Simulation summary

Cl2 Ir1 P1 (P3m1, no. 156); r2SCAN+rVV10; exfoliation energy 16.9 meV/Å²; exfoliation energy 44 meV/atom; layer step in vacuum level 0.41 eV
NaAg2InCl6 (R3); PBEsol; lowest optical phonon at the zone centre (negative if imaginary) 39.41 cm⁻¹; mean electronic relative permittivity 3.826; long-wavelength refractive index (mean over directions) 1.956
In2 Sc3 Se6, slab model of the (010) surface, film thickness ~12 Å, plane indexed on the ordered lattice, Bi replacing the outermost In atoms; PBEsol; work function 4.2 eV
As7 Ga1 In7 Sb1 (Cm, no. 8), neutral gallium self-interstitial, 32-site supercell, all Δμ = 0 relative to the elemental phases; SevenNet-l3i5 (machine-learned potential); formation energy 1.6 eV
Ba2CuAu3As4 (P-4m2); r2SCAN; states at the Fermi level per eV per atom of its element (Ba 5d) 0.21; states at the Fermi level per eV per atom of its element (Cu 3d) 0.20; states at the Fermi level per eV per atom of its element (Au 5d) 0.21; states at the Fermi level per eV per atom of its element (As 4s) 0.028; states at the Fermi level per eV per atom of its element (As 4p) 0.61
Y2MnNi3Ge4 (P-4m2); r2SCAN; theoretical band gap 0.0 eV
α-Nb3Br8; r2SCAN+rVV10 shifted to the HSE06 gap; refractive index at long wavelengths 2.70; electronic permittivity 7.29; refractive index at 589 nm 2.39; birefringence at long wavelengths 0.540; birefringence at 589 nm 0.049; onset of direct absorption at 1 per μm 1.25 eV
Ag1 Cs3 O2 (Pnnm, no. 58); r2SCAN+rVV10 shifted to the HSE06 gap; refractive index at long wavelengths 1.93; electronic permittivity 3.73; refractive index at 589 nm 2.01; birefringence at long wavelengths 0.021; birefringence at 589 nm 0.025; Abbe number 15
Cu1 Ga2 Na1 O4 (P-6m2, no. 187); r2SCAN; lowest optical phonon at the zone centre (negative if imaginary) -144.4 cm⁻¹
Al7 Rh2 Ru5 (P2/m, no. 10), silicon at the aluminum position (site 3 of 4), 1 out of 14; HISS; density of states within about 0.4 eV of the Fermi level 0.250 states/eV per atom
Pt3 Sc2 (Fdd2, no. 43); r2SCAN; density 12.9 g/cm³
Hg1 Mg2 Se4 Zn1 (I-42m, no. 121), lithium at the zinc position, at the defect's most favorable μ limit; r2SCAN+rVV10 with HSE06 band edges (remark: further charges may be stable); formation energy with Fermi level in mid gap 0.39 eV
O2 Te1 Y2 (I4/mmm, no. 139), at p = 5 GPa; PBEsol; lowest optical phonon at the zone centre (negative if imaginary) 91.74 cm⁻¹; mean lattice thermal conductivity at 300 K 9.532 W/(m K); lattice thermal conductivity across the c axis at 300 K 11.65 W/(m K); mean lattice thermal conductivity at 300 K with a single isotope of each element 9.735 W/(m K)
N2 S3 Sm4 (C2/m, no. 12); r2SCAN; hole mass (at 10° from the normal to the ab plane) 0.39 m_e; hole mass (along b) 1.3 m_e; hole mass (at 10° from a) 4.2 m_e
K2 Sn1 Te4 Zr1 (P2/m, no. 10); r2SCAN+rVV10; states at the Fermi level per eV per atom of its element (Zr 4d) 0.21; states at the Fermi level per eV per atom of its element (Sn 5s) 0.029; states at the Fermi level per eV per atom of its element (Sn 5p) 0.002; states at the Fermi level per eV per atom of its element (Te 5s) 0.001; states at the Fermi level per eV per atom of its element (Te 5p) 0.023
Fe2ICl6 (C2/c); r2SCAN+U+rVV10; net magnetic moment 0.0 μB per atom
MgZnAl (Imma); r2SCAN; width of hyperbolic range 0.00 eV; mean interband ε2 from 800 to 2500 nm 77
Mo1 Nb2 Ta1 (P4/mmm, no. 123); r2SCAN; plasma frequency 7.78 eV; rms Fermi velocity 6.07 ×10⁵ m/s; resistivity times mean free path 5.51 ×10⁻¹⁶ Ω m²; lowest plasma frequency 7.76 eV; highest plasma frequency 7.81 eV; resistivity times mean free path along best axis 5.44 ×10⁻¹⁶ Ω m²
Al1 Ge1 O3 (P-31m, no. 162); r2SCAN; nearest neighbours (Ge–O) 1.78 Å; nearest neighbours (Al–O) 1.89 Å
As2 Au2 Ba1 Sr1 (P-3m1, no. 164); r2SCAN+rVV10; absorption of a small sphere in water (400 to 700 nm) 12 μm²/μm³; absorption of a small sphere in water (700 to 1350 nm) 3.1 μm²/μm³
Tl4Nd3TmS8 (R-3m); r2SCAN+rVV10 (remark: 4f levels left out); energy above hull 8 meV/atom; density 6.45 g/cm³; formation energy with spin-orbit coupling -1.654 eV/atom
Br2 Mg2 Se1 (R-3m, no. 166); r2SCAN+rVV10; theoretical band gap 3.7 eV
Ni3Zn (I4/mmm); r2SCAN; bulk modulus 192 GPa
monoclinic K2TeCl6, valence-band holes; r2SCAN + spin-orbit coupling; Seebeck coefficient at 600 K (doping 1e+18 per cm³) 744 μV/K; Seebeck coefficient at 600 K (doping 1e+19 per cm³) 546 μV/K; Seebeck coefficient at 600 K (doping 1e+20 per cm³) 348 μV/K; Seebeck coefficient at 600 K (doping 1e+21 per cm³) 152 μV/K